Simulation summary

r2SCAN+rVV10 gives Hg2CdTe2S (Cmc2_1) a unit cell volume (Z = 4) of 749.8 Å³.
OFR2 predicts that Cd3ZnS2Te2 (Pmm2) has a volume of the conventional unit cell of 221.6 Å³ and a number of formula units Z of 1.
PET-OMat-S (machine-learned potential) gives the Mo-Pt-Cd compound MoPt2Cd (P4/mmm) a unit cell volume (4 atoms) of 65.92 Å³ and a volume per atom of 16.48 Å³.
optPBE-vdW gives titanium vanadium bromide (TiVBr6) (P-31m) a conventional cell volume of 237.3 Å³ and a number of formula units Z of 1.
PET-MAD-S 1.6 (machine-learned potential) predicts that ScAlN2 (P4/mmm) has a unit-cell volume of 39.81 Å³ and a number of formula units Z of 1.
HSE06+D3 predicts that CdI2-type silicon(IV) sulfide has a cell volume V (Z = 1) of 54.87 Å³.
r2SCAN+rVV10 gives lithium technetium chloride (Li2TcCl6) (C2/m) a conventional cell volume of 380.0 Å³, a number of atoms in the cell of 18 and a volume per atom of 21.11 Å³.
MACE-MPA-0 (machine-learned potential) gives Na6PbO5 (I4mm) a unit cell volume of 344.1 Å³ and a number of atoms in the cell of 24.
PBEsol gives Hg3SSeTe (Imm2) (remark: doubtful: it relaxed to a cell whose proportions differ from the given one's by over 8%) a cell volume V of 354.9 Å³ and a number of atoms in the cell of 12.
PBEsol predicts that calcium uranium cadmium oxide (Ca2UCdO6) (Fm-3m) has a unit-cell volume of 598.7 Å³ and a number of atoms in the cell of 40.
r2SCAN gives the Pd-Cu-Ni-In compound Pd4CuNiIn6 (I4/mmm) a cell volume (24 atoms) of 405.8 Å³ and a volume per atom of 16.91 Å³.
r2SCAN+rVV10 predicts that lanthanum ruthenium fluoride (LaRuF7) (P2_12_12_1) has a cell volume of 463.0 Å³ and a number of atoms in the cell of 36.
PBEsol gives copper cadmium scandium oxide (CuCdScO3) (P3m1) a unit cell volume (Z = 1) of 69.34 Å³.
r2SCAN+rVV10 predicts that C3H20N4S10 (Fmm2) has a conventional cell volume of 1996 Å³ and a number of atoms in the cell of 148.
r2SCAN gives TiV3Mo2Ru2N4 (C2) a unit cell volume of 269.2 Å³ and a number of atoms in the cell of 24.
HSE06 gives LuGa2N3 (Imm2) a conventional cell volume of 156.4 Å³, a number of atoms in the cell of 12 and a volume per atom of 13.03 Å³.